Simulation summary

Q: What does r²SCAN+U+rVV10 give for Cu2AsCl6 in C2/c?
A: The abs(CQ) for As is 89.7 MHz and the highest NQR transition frequency for As is 47.5 MHz.

Q: What does r2SCAN give for AgRhAsO₆ in P3̄1c, #163?
A: The abs(CQ) for As is 19.7 MHz, the highest NQR transition frequency for As is 9.83 MHz, the Vzz(O) is -10.4 ×10²¹ V/m², the oxygen electric field gradient (EFG) asymmetry parameter is 0.23, the abs(CQ) for O is 6.41 MHz and the highest NQR transition frequency for O is 1.90 MHz.

Task: estimate the r²SCAN+U result for NaCo(CO₃)(PO₄) in P2₁, #4.
Answer: abs(CQ) for Co 148 MHz, highest NQR transition frequency for Co 31.3 MHz, Vzz(C) 2.51 ×10²¹ V/m², carbon electric field gradient (EFG) asymmetry parameter 0.74, Vzz(P) -1.01 ×10²¹ V/m² and phosphorus electric field gradient (EFG) asymmetry parameter 0.85

Task: estimate the r2SCAN result for KLiMgS₂ in C2/m, #12.
Answer: abs(CQ) for Li 0.026 MHz, highest NQR transition frequency for Li 0.013 MHz, Vzz(Mg) 1.07 ×10²¹ V/m², magnesium electric field gradient (EFG) asymmetry parameter 0.31, abs(CQ) for Mg 5.17 MHz and highest NQR transition frequency for Mg 1.52 MHz

Q: What does r2SCAN give for Ti2CrRh in P4/mmm?
A: The abs(CQ) for Cr is 10.3 MHz, the highest NQR transition frequency for Cr is 5.17 MHz, the Vzz(Rh) is 7.89 ×10²¹ V/m² and the rhodium electric field gradient (EFG) asymmetry parameter is 0.00.

Task: estimate the r²SCAN+U+rVV10 result for KCo₂ScCl₈ in C2/m, #12.
Answer: abs(CQ) for Co 16.9 MHz, highest NQR transition frequency for Co 3.62 MHz, Vzz(Sc) -1.15 ×10²¹ V/m², scandium electric field gradient (EFG) asymmetry parameter 0.17, abs(CQ) for Sc 6.09 MHz and highest NQR transition frequency for Sc 1.30 MHz

Q: What does r2SCAN give for Ca2ScGaS5 in Cmc21?
A: The abs(CQ) for Ga is 21.3 MHz and the highest NQR transition frequency for Ga is 11.8 MHz.

Q: What does r2SCAN give for MgTiZn₃ in P1̄, #2?
A: The abs(CQ) for Ti is 11.3 MHz and the highest NQR transition frequency for Ti is 2.34 MHz.

Task: estimate the r²SCAN+rVV10 result for C17H21BrO in P21.
Answer: abs(CQ) for Br 541 MHz and highest NQR transition frequency for Br 271 MHz

Task: estimate the r2SCAN result for AgRh(SO₄)₂ in C2/m, #12.
Answer: abs(CQ) for S 4.69 MHz and highest NQR transition frequency for S 2.35 MHz

Task: estimate the r2SCAN result for Ag₂AlAsS₄ in P1, #1.
Answer: abs(CQ) for As 103 MHz and highest NQR transition frequency for As 51.8 MHz

Q: What does r²SCAN+rVV10 give for TaS2 in R-3m?
A: The abs(CQ) for S is 1.76 MHz and the highest NQR transition frequency for S is 0.879 MHz.